- CuInSe2 (110) (I-42d) on top of HgCdTe2 (100) (P-4m2) [zincblende (110)]: r²SCAN+rVV10 closest atomic contact across the interface 2.79 angstrom, potential step due to the interface dipole 0.450 eV
- Ca11Al14O32 (C2): r²SCAN nonlinear optical Miller delta δ_M 0.062 pm/V